{"compound": "aluminum fluoride (AlF3)", "space_group": "Cmcm, #63", "system": "T = 600 K", "method": "r2SCAN", "lattice thermal conductivity within one 100 nm grain (a) [W/(m K)]": 4.9, "lattice thermal conductivity within one 100 nm grain (b) [W/(m K)]": 4.5, "lattice thermal conductivity within one 100 nm grain (c) [W/(m K)]": 6.5}
{"compound": "NaGdFeH6", "space_group": "F-43m, #216", "method": "r2SCAN", "nearest neighbours (Fe–H) [Å]": 1.58, "nearest neighbours (Gd–H) [Å]": 2.42, "nearest neighbours (Na–H) [Å]": 2.42}